Crystal & Space group & Functional & Result \\
\hline
FeZrTe (iron zirconium telluride) & F-43m & r2SCAN & largest linear electro-optic coefficient 2.05 pm/V; max. electro-optic FOM (n³r) 165 pm/V; max. EO figure of merit n³r/ε_r (ε_r parallel to the field) 4.83 pm/V; real part of the refractive index 4.314 \\
LaScO2S & P4mm & r2SCAN & largest linear electro-optic coefficient 5.73 pm/V; max. electro-optic FOM (n³r) 56.3 pm/V; max. EO figure of merit n³r/ε_r (ε_r parallel to the field) 5.33 pm/V \\
Ge3PO4F3 & P1 & r2SCAN & largest linear electro-optic coefficient 4.99 pm/V; max. electro-optic FOM (n³r) 24.6 pm/V; max. EO figure of merit n³r/ε_r (ε_r parallel to the field) 3.06 pm/V \\
Al2SbAs & I-42d & r2SCAN and r2SCAN+rVV10 & largest linear electro-optic coefficient 1.45 pm/V; max. electro-optic FOM (n³r) 41.4 pm/V; max. EO figure of merit n³r/ε_r (ε_r parallel to the field) 3.75 pm/V \\
V2O5 (vanadium oxide) & Cc & r2SCAN & largest linear electro-optic coefficient 16.6 pm/V; max. electro-optic FOM (n³r) 195 pm/V; max. EO figure of merit n³r/ε_r (ε_r parallel to the field) 8.93 pm/V \\
LaTiTaO6 (lanthanum titanium tantalum oxide) & C2 & r2SCAN & largest linear electro-optic coefficient 1.82 pm/V; max. electro-optic FOM (n³r) 19.9 pm/V; max. EO figure of merit n³r/ε_r (ε_r parallel to the field) 0.70 pm/V \\
intermetallic RuIn3 & P4_2/mnm & r2SCAN & largest linear electro-optic coefficient 0.00 pm/V; max. electro-optic FOM (n³r) 0.00 pm/V; max. EO figure of merit n³r/ε_r (ε_r parallel to the field) 0.00 pm/V \\
MgSnO3 (magnesium tin oxide) & R3c & r2SCAN & largest linear electro-optic coefficient 2.38 pm/V; max. electro-optic FOM (n³r) 17.3 pm/V; max. EO figure of merit n³r/ε_r (ε_r parallel to the field) 1.42 pm/V \\
RbGeIO6 & P312 & r2SCAN & largest linear electro-optic coefficient 0.55 pm/V; max. electro-optic FOM (n³r) 3.01 pm/V; max. EO figure of merit n³r/ε_r (ε_r parallel to the field) 0.37 pm/V \\
BaAl4S7 & Pmn21 & r2SCAN & largest linear electro-optic coefficient 2.51 pm/V; max. electro-optic FOM (n³r) 24.4 pm/V; max. EO figure of merit n³r/ε_r (ε_r parallel to the field) 1.68 pm/V \\
BaNd2PtO5 & P4/mbm & r2SCAN & largest linear electro-optic coefficient 0.00 pm/V; max. electro-optic FOM (n³r) 0.00 pm/V; max. EO figure of merit n³r/ε_r (ε_r parallel to the field) 0.00 pm/V \\